{"formula": "ordered CdSe0.8Te0.2", "sg": "R3m, No. 160", "xc": "DFT (PBEsol)", "conventional cell volume (hexagonal axes) [Å³]": 878.5, "number of atoms in the cell": 30}
{"formula": "magnesium cadmium arsenide (MgCdAs4)", "sg": "F222, No. 22", "xc": "DFT (r2SCAN)", "volume of the conventional unit cell [Å³]": 595.9, "number of formula units Z": 4}
{"formula": "Ca4Sr2SeTe5", "sg": "C2/m, No. 12", "xc": "PET-MAD-S 1.6+D3(BJ) (machine-learned potential)", "unit cell volume [Å³]": 775.9, "number of formula units Z": 2, "volume per atom [Å³]": 32.33}
{"formula": "SnBeSi2As4", "sg": "I-4, No. 82", "xc": "DFT (r2SCAN)", "unit cell volume [Å³]": 357.4, "number of formula units Z": 2, "volume per atom [Å³]": 22.34}
{"formula": "potassium vanadium chloride (KVCl4)", "sg": "I4_1/amd, No. 141", "xc": "r2SCAN+U+rVV10", "unit cell volume [Å³]": 759.4, "number of atoms in the cell": 24}
{"formula": "SnZr2C MAX phase", "xc": "DFT (LDA)", "volume of the conventional unit cell (8 atoms) [Å³]": 137.8}
{"formula": "α-Sn", "xc": "DFT (r2SCAN)", "unit cell volume (8 atoms) [Å³]": 282.9}
{"formula": "OsRuPO5", "sg": "C2/c, No. 15", "xc": "DFT (PBEsol)", "volume of the unit cell [Å³]": 365.5, "number of formula units Z": 4, "volume per atom [Å³]": 11.42}
{"formula": "Ga6Cr4Se15", "sg": "Cm", "xc": "DFT (r2SCAN)", "cell volume (50 atoms) [Å³]": 1180}
{"formula": "V-Pd-Bi compound VPd15Bi4", "sg": "P4/mmm, No. 123", "xc": "DFT (r2SCAN)", "conventional cell volume (20 atoms) [Å³]": 334.6}
{"formula": "ReTiS2Se2", "sg": "R3m, No. 160", "xc": "optB88-vdW", "unit cell volume (hexagonal axes, Z = 3) [Å³]": 359.7}
{"formula": "Co-Ni-Cu compound CoNiCu", "sg": "P3m1, No. 156", "xc": "EAM (force field)", "unit-cell volume (Z = 1) [Å³]": 33.78}
{"formula": "gallium germanide (GaGe)", "sg": "F-43m, No. 216", "xc": "DFT (PBEsol)", "volume of the unit cell [Å³]": 187.7, "number of atoms in the cell": 8}
{"formula": "cesium cadmium fluoride (Cs2CdF4)", "sg": "I4/mmm, No. 139", "xc": "MACE-MPA-0 (machine-learned potential)", "volume of the conventional unit cell (Z = 2) [Å³]": 313.1}
{"formula": "tantalum nitride (TaN)", "sg": "I4_1md, No. 109", "xc": "SevenNet-0 (machine-learned potential)", "conventional cell volume (Z = 4) [Å³]": 87.80}
{"formula": "NH4NiGa2(PO4)3·2H2O", "sg": "C2/c, No. 15", "xc": "r2SCAN+U", "volume of the conventional unit cell (Z = 4) [Å³]": 1140, "volume per atom [Å³]": 9.830}
{"formula": "lanthanum silver arsenide (LaAgAs)", "sg": "P6_3/mmc, No. 194", "xc": "HISS", "unit cell volume (Z = 2) [Å³]": 142.9}
{"formula": "Mo2Al2C", "sg": "P63/mmc", "xc": "BEEF-vdW", "cell volume V [Å³]": 146.8, "number of formula units Z": 2}
{"formula": "cerium bismuth thorium oxide (Ce8BiTh3O24)", "sg": "P-3m1, No. 164", "xc": "DFT (r2SCAN)", "volume of the unit cell [Å³]": 495.4, "number of formula units Z": 1}
{"formula": "PbGe2Si9C12", "sg": "P3m1", "xc": "GFN1-xTB (tight binding)", "cell volume [Å³]": 283.2, "number of atoms in the cell": 24, "volume per atom [Å³]": 11.80}
{"formula": "ZnGaPS", "sg": "R3m", "xc": "DFT (r2SCAN)", "cell volume V (hexagonal axes, Z = 3) [Å³]": 239.8}
{"formula": "Ta3VS6Se2", "sg": "P3m1", "xc": "rVV10", "volume of the conventional unit cell (12 atoms) [Å³]": 244.7}
{"formula": "titanium zinc carbide (Ti4ZnC2)", "sg": "Cmcm, No. 63", "xc": "DFT (r2SCAN)", "unit cell volume (Z = 4) [Å³]": 362.0}
{"formula": "CsTl2ZrBr8", "sg": "P2/m", "xc": "r2SCAN+rVV10", "unit cell volume [Å³]": 396.1, "number of formula units Z": 1}
{"formula": "gamma-Ge3N4", "sg": "Fd-3m, No. 227", "xc": "revTPSS", "unit cell volume [Å³]": 573.8, "number of atoms in the cell": 56, "volume per atom [Å³]": 10.25}
{"formula": "CdTiO3", "sg": "R3c", "xc": "r2SCANh", "unit cell volume (hexagonal axes, 30 atoms) [Å³]": 336.3}
{"formula": "InAlS3", "sg": "P61", "xc": "HSEsol", "volume of the unit cell (30 atoms) [Å³]": 692.7}
{"formula": "strontium magnesium mercury nitride (SrMgHgN2)", "sg": "I4mm, No. 107", "xc": "vdW-DF-cx", "unit cell volume (Z = 2) [Å³]": 169.2}
{"formula": "ordered Mg0.4Cd0.6O", "sg": "I4/mmm, No. 139", "xc": "DFT (PBEsol)", "cell volume V (20 atoms) [Å³]": 237.1, "volume per atom [Å³]": 11.85}
{"formula": "MoTiCN", "sg": "P4/mmm, No. 123", "xc": "DFT (PBEsol)", "unit cell volume [Å³]": 39.13, "number of formula units Z": 1, "volume per atom [Å³]": 9.783}
{"formula": "sodium yttrium plutonium selenide (Na4Y3PuSe8)", "sg": "R-3m, No. 166", "xc": "r2SCAN+rVV10", "cell volume (hexagonal axes, 48 atoms) [Å³]": 1222}
{"formula": "ZrRh2Cu", "sg": "Fm-3m", "xc": "DFT (PBEsol)", "cell volume (16 atoms) [Å³]": 235.8, "volume per atom [Å³]": 14.74}